Crystal, Symmetry, Theory, Result
CrCl2F, Immm, r2SCAN+U+rVV10, hole density of states mass 2.9 m_e; effective density of valence states at 300 K 1.3e+20 per cm³; distance to the next valence band of its spin 0.56 eV
Co(C₁₀H₈N₂)(C₂O₄), C2, r2SCAN+rVV10, hole density of states mass 6.9 m_e; effective density of valence states at 300 K 4.5e+20 per cm³; distance to the next valence band of its spin 0.17 eV
C₂H₅N₃NaO₄PS, P1̄, r2SCAN+rVV10, hole density of states mass 17 m_e; effective density of valence states at 300 K 1.7e+21 per cm³; distance to the next valence band 0.03 eV
CIPS (CuInP2S6), Cc, r2SCAN+rVV10, hole density of states mass 3.5 m_e; effective density of valence states at 300 K 1.6e+20 per cm³; distance to the next valence band 0.00 eV
GaRhCl6, C2, r2SCAN+rVV10, hole density of states mass 4.3 m_e; effective density of valence states at 300 K 2.2e+20 per cm³; distance to the next valence band 0.12 eV
MgAsS₂Br, C2/m, r2SCAN+rVV10, hole density of states mass 3.9 m_e; effective density of valence states at 300 K 1.9e+20 per cm³; distance to the next valence band 0.08 eV
NaAs₄O₆Br, Pnma, r2SCAN+rVV10, hole density of states mass 2.7 m_e; effective density of valence states at 300 K 1.1e+20 per cm³; distance to the next valence band 0.00 eV
C₄H₈CuN₂O₆, P2₁/c, r2SCAN+rVV10, hole density of states mass 10 m_e; effective density of valence states at 300 K 8.1e+20 per cm³; distance to the next valence band of its spin 0.41 eV
Cu₃(SeO₃)₂F₂, C2/m, r2SCAN+rVV10, hole density of states mass 19 m_e; effective density of valence states at 300 K 2.1e+21 per cm³; distance to the next valence band of its spin 0.00 eV
NbSeSCl₂, P1̄, r2SCAN+rVV10, hole density of states mass 4.4 m_e; effective density of valence states at 300 K 2.3e+20 per cm³; distance to the next valence band 0.88 eV
Fe(SCN)₂, C2/m, r2SCAN+rVV10, hole density of states mass 11 m_e; effective density of valence states at 300 K 9.6e+20 per cm³; distance to the next valence band of its spin 0.58 eV
NaTlO, Pmmn, r2SCAN+rVV10, hole density of states mass 1.6 m_e; effective density of valence states at 300 K 5.1e+19 per cm³; distance to the next valence band 1.54 eV
(NH4)2Mg3(HPO4)4·8H2O, P-1, r2SCAN+rVV10, hole density of states mass 17 m_e; effective density of valence states at 300 K 1.7e+21 per cm³; distance to the next valence band 0.00 eV